Calculated properties

Compound, Space group, System, Method, Remark, Result, experimental value
BaSc2Te4, Pnma, -, DFT (r2SCAN), -, density 5.39 g/cm³; energy above competing phases -23 meV/atom; cohesive energy 4.39 eV/atom, -
hexagonal Ba₂GaO₃, "P6₃mc, hexagonal", -, DFT (r2SCAN), -, density 5.77 g/cm³; energy above competing phases 92 meV/atom; cohesive energy 5.03 eV/atom, -
MgSc2S4, Cmcm, -, DFT (r2SCAN), -, density 2.93 g/cm³; energy above competing phases 86 meV/atom; cohesive energy 5.06 eV/atom, -
"glassy Si-Al-B-O-N (cation ratio Si:Al:B = 47:32:21, N/(N+O) = 0.05)", -, -, r2SCAN+rVV10, a learned potential made the glass, density 2.408 g/cm³; Young's modulus 76.841 GPa; mean coordination of the cations 3.870; mean bond length 1.643 Å; formation energy -2.809 eV/atom, -
"glassy Ge–Te–Se (20 at.% Ge, 74 at.% Te and 6 at.% Se)", -, -, r2SCAN+rVV10, a learned potential made the glass, density 5.32 g/cm³, -
Th2Se3, Pnma, -, DFT (r2SCAN), -, density 8.70 g/cm³; energy above competing phases 10 meV/atom; cohesive energy 5.84 eV/atom; states at Fermi level 0.41 per eV per atom, -
trigonal ordered FeSn₀.₅Ge₀.₅, "P3m1, trigonal", -, DFT (r2SCAN), -, density 6.59 g/cm³; energy above competing phases 66 meV/atom; cohesive energy 4.10 eV/atom; states at Fermi level 0.38 per eV per atom, -
monoclinic SiGe₂P₄, "P2₁/m, monoclinic", -, DFT (r2SCAN), -, density 3.091 g/cm³; mean distance to the nearest neighbour 2.278 Å; lattice constant a 9.854 Å; lattice constant b 3.741 Å; lattice constant c 9.923 Å; β of the conventional cell 119.2 °, -
glassy TiAlNbOx (Ti:Al:Nb = 48:29:23), -, -, r2SCAN+rVV10, a learned potential made the glass, density 4.058 g/cm³; Young's modulus 123.498 GPa; mean coordination of the cations 5.473; mean bond length 1.926 Å; formation energy -3.148 eV/atom, -
α-molybdenum monoboride, -, -, DFT (r2SCAN), -, density 8.61 g/cm³; energy above competing phases -107 meV/atom; cohesive energy 6.44 eV/atom; states at Fermi level 0.31 per eV per atom, "density 8.77 g/cm³ (tetragonal, X-ray density)"
tetragonal Ti₂RuO₆, "P4₂/mnm, tetragonal", -, DFT (r2SCAN), -, density 5.13 g/cm³; energy above competing phases 58 meV/atom; cohesive energy 6.19 eV/atom, -
Nb2InSn, Pm, -, DFT (r2SCAN), -, density 8.07 g/cm³; energy above competing phases 60 meV/atom; cohesive energy 4.75 eV/atom; states at Fermi level 0.91 per eV per atom, -
tetragonal CsMnF₄, "P4/n, tetragonal", -, r2SCAN+U, -, density 4.35 g/cm³; energy above competing phases -18 meV/atom, -
tetragonal TaMoFe₄Al₂, "P4/mmm, tetragonal", -, DFT (r2SCAN), -, density 8.81 g/cm³; energy above competing phases 63 meV/atom; cohesive energy 5.12 eV/atom; states at Fermi level 0.51 per eV per atom, -
monoclinic AgBi₂Te₄, "C2/m, monoclinic", -, r2SCAN+rVV10, -, density 7.72 g/cm³; energy above competing phases 59 meV/atom; cohesive energy 2.76 eV/atom; states at Fermi level 0.65 per eV per atom, -
TiF4, I4/mmm, no spin, r2SCAN+U+rVV10, -, density 3.49 g/cm³, TiF4 (Pnma): density 2.798 g/cm³ (293.7 K)